Calculated properties

BaBi2Po7 in R-3m by r2SCAN+rVV10 -> cell volume V (hexagonal axes) 1158 Å³, number of formula units Z 3
BaCaY2F10 in Cc by r2SCAN+rVV10 -> unit cell volume 1522 Å³, number of formula units Z 8
hexagonal Ge₂Sb₂Te₅ in No. 164 by rev-vdW-DF2 -> unit cell volume (Z = 1) 271.3 Å³
AlGaIn₂S₆ in No. 146 by MACE-MPA-0 (machine-learned potential) -> unit cell volume (hexagonal axes) 611.3 Å³, number of formula units Z 3
CaInF6 in Fm-3m by HSE06 hybrid DFT -> cell volume 647.0 Å³, number of formula units Z 4
SnCdPAs in No. 9 by HSE06 hybrid DFT -> volume of the conventional unit cell 430.2 Å³, number of atoms in the cell 16
InCo₂Sc in No. 65 by r2SCAN+rVV10 -> unit cell volume 115.5 Å³, number of formula units Z 2
KHC5O4S2 in P21/c by r2SCAN+rVV10 -> cell volume V 762.8 Å³, number of atoms in the cell 52
SnCa₂PBr₃ in No. 123 by r2SCAN+rVV10 -> unit cell volume (Z = 1) 203.4 Å³
Si₂C₃ in No. 119 by MEAM (force field) -> cell volume (20 atoms) 181.4 Å³
RuZrNbN2 in R3m by MACE-MPA-0 (machine-learned potential) -> cell volume (hexagonal axes) 186.6 Å³, number of formula units Z 3
anti-Ruddlesden-Popper Ca₄Sb₂O in No. 139 by PET-OMAD-S (machine-learned potential) -> volume of the conventional unit cell 346.9 Å³, number of atoms in the cell 14